DFT (r2SCAN) gives CaLa<sub>2</sub>Ir [#166] an interband ε<sub>2</sub> averaged over 800–2500 nm of 33.
DFT (r2SCAN) predicts that YTa<sub>2</sub>N<sub>4</sub> [#63] has an interband ε<sub>2</sub> averaged over 800–2500 nm of 3.3.
DFT (r2SCAN) predicts that Ba<sub>3</sub>Pt<sub>2</sub>Sn<sub>4</sub> [#12] has an interband ε<sub>2</sub> averaged over 800–2500 nm of 25.
DFT (r2SCAN) gives Zr<sub>6</sub>CuSn<sub>2</sub> [#189] an interband ε<sub>2</sub> averaged over 800–2500 nm of 30.
DFT (r2SCAN) gives Sc<sub>2</sub>SbSe [#166] an interband ε<sub>2</sub> averaged over 800–2500 nm of 8.1.
r2SCAN+rVV10 predicts that Sr<sub>2</sub>Pd<sub>3</sub>Bi<sub>3</sub> [#71] has an interband ε<sub>2</sub> averaged over 800–2500 nm of 21.
r2SCAN+rVV10 predicts that 1T-VSeS [#156] has an interband ε<sub>2</sub> averaged over 800–2500 nm of 20.
DFT (r2SCAN) predicts that VAgAl [#129] has an interband ε<sub>2</sub> averaged over 800–2500 nm of 24.
DFT (r2SCAN) gives La<sub>3</sub>Cu<sub>4</sub>P<sub>4</sub>F<sub>2</sub> [#139] an interband ε<sub>2</sub> averaged over 800–2500 nm of 8.7.
DFT (r2SCAN) gives Sc<sub>2</sub>Ni<sub>2</sub>Sn<sub>3</sub> [#63] an interband ε<sub>2</sub> averaged over 800–2500 nm of 32.
DFT (r2SCAN) gives HfRh<sub>4</sub>In<sub>3</sub> [#139] an interband ε<sub>2</sub> averaged over 800–2500 nm of 20.
r2SCAN+rVV10 predicts that La<sub>6</sub>GeAs<sub>5</sub> [#12] has an interband ε<sub>2</sub> averaged over 800–2500 nm of 11.